First-principles data

Crystal	Space group	Method	Result
Co2GaAl	P4/mmm	r2SCAN	perceptual lightness L* 74
MgAg4Au5	P4/mmm	r2SCAN	perceptual lightness L* 92; colour parameter a* -2; b* 16; chroma (C*_ab) 16